DFT results

At the PBEsol level, tetragonal S4SnTi (I-4m2, tetragonal) shows a conventional cell volume (12 atoms) of 283.4 Å³ and a volume per atom of 23.62 Å³.
At the PBEsol level, rhombohedral AsGa (R-3m, rhombohedral) shows a unit cell volume (hexagonal axes, Z = 6) of 279.9 Å³.
According to PBEsol, rhombohedral Al2As3Ga2P (R3m, rhombohedral) has a unit cell volume (hexagonal axes) of 530.7 Å³ and a number of formula units Z of 3.
At the r2SCAN level, tetragonal BaFNaTe (P4/nmm, tetragonal) shows a unit cell volume of 221.0 Å³ and a number of formula units Z of 2.
According to PBEsol, cubic Cl6CsGeNa (F-43m, cubic) has a unit-cell volume (Z = 4) of 1055 Å³.
At the r2SCAN level, orthorhombic Cd3Hg2Se5 (Imm2, orthorhombic) shows a conventional cell volume of 584.3 Å³ and a number of formula units Z of 2.
At the PBEsol level, Ir5Rh3 (P4/mmm) shows a unit cell volume (8 atoms) of 110.7 Å³.
At the r2SCAN level, SrCa(CO3)2 (Pmc21) shows a unit cell volume of 246.2 Å³ and a number of formula units Z of 2.
At the LDA level, MgHgCu (Imma) shows a volume of the conventional unit cell (Z = 4) of 204.8 Å³.
According to r2SCAN+rVV10, orthorhombic Ag2CsI3 (Pnma, orthorhombic) has a unit cell volume (Z = 4) of 924.2 Å³.
According to r2SCAN+rVV10, PdGeS3 (C2/m) has a unit-cell volume of 428.0 Å³, a number of atoms in the cell of 20 and a volume per atom of 21.40 Å³.
According to PET-OMat-S (machine-learned potential), hexagonal AsLi3 (P63/mmc, hexagonal) has a cell volume (8 atoms) of 128.6 Å³ and a volume per atom of 16.07 Å³.
According to PBEsol, monoclinic HNaO has a volume of the conventional unit cell of 62.15 Å³ and a number of formula units Z of 2.
According to PET-OMat-S (machine-learned potential), ZnP2O6 (C2/c) has a cell volume (Z = 4) of 430.7 Å³.
At the PBE+D3(BJ) level, CdCl2-type Br2Cd (R-3m, rhombohedral) shows a unit cell volume (hexagonal axes) of 261.4 Å³, a number of formula units Z of 3 and a volume per atom of 29.05 Å³.
At the r2SCAN level, Zr2ZnO (Cmcm) shows a unit cell volume of 246.5 Å³, a number of atoms in the cell of 16 and a volume per atom of 15.41 Å³.
According to MS2, MgHgSe2 (P-4m2) has a unit cell volume of 110.3 Å³, a number of formula units Z of 1 and a volume per atom of 27.58 Å³.
At the r2SCAN level, tetragonal B2GeMn5 (I4/mcm, tetragonal) shows a unit cell volume (Z = 4) of 342.7 Å³.
According to r2SCAN, monoclinic C2Hf3Si2Zr (Pm, monoclinic) has a unit cell volume of 114.1 Å³ and a number of formula units Z of 1.
At the r2SCAN level, tetragonal Al4As2PSb (P-42m, tetragonal) shows a unit cell volume of 190.2 Å³ and a number of formula units Z of 1.
According to r2SCAN+rVV10, trigonal AsSbSi3Zn (P-3m1, trigonal) has a cell volume (12 atoms) of 278.8 Å³ and a volume per atom of 23.23 Å³.
At the MACE-MPA-0 (machine-learned potential) level, orthorhombic AlCaGaZn2 (Imm2, orthorhombic) shows a unit cell volume of 193.8 Å³ and a number of formula units Z of 2.
At the GFN1-xTB (tight binding) level, ZrTi3O8 (P-4m2) shows a unit-cell volume of 131.5 Å³ and a number of atoms in the cell of 12.
At the PBEsol level, tetragonal AsGa3Sb2 (P-4m2, tetragonal) shows a cell volume V of 318.4 Å³ and a number of formula units Z of 2.
At the r2SCAN level, hexagonal O2PdSi (P63/mmc, hexagonal) shows a cell volume (Z = 2) of 107.2 Å³ and a volume per atom of 13.40 Å³.
According to PBEsol, rhombohedral HgMnTe2 (R3m, rhombohedral) (remark: not the ground state) has a conventional cell volume (hexagonal axes) of 390.8 Å³, a number of formula units Z of 3 and a volume per atom of 32.57 Å³.
According to r2SCAN+D4, orthorhombic O5Se2Zn (Pbcn, orthorhombic) has a conventional cell volume (Z = 4) of 424.3 Å³.
According to SevenNet-l3i5+D3(BJ) (machine-learned potential), triclinic Al2O11Si3Sn (P1, triclinic) has a conventional cell volume (Z = 1) of 231.7 Å³.
According to HSE06, tetragonal AlPd5 (P4/mmm, tetragonal) has a unit cell volume (6 atoms) of 87.98 Å³.
At the PBEsol level, Si3C2Ge (Imm2) shows a volume of the unit cell of 157.2 Å³, a number of atoms in the cell of 12 and a volume per atom of 13.10 Å³.
At the r2SCAN level, tetragonal BaCs2F4 (I4/mmm, tetragonal) shows a conventional cell volume (14 atoms) of 380.9 Å³ and a volume per atom of 27.21 Å³.
At the HSE06 level, rhombohedral CsLiNaP (R3m, rhombohedral) shows a unit cell volume (hexagonal axes, Z = 3) of 367.5 Å³.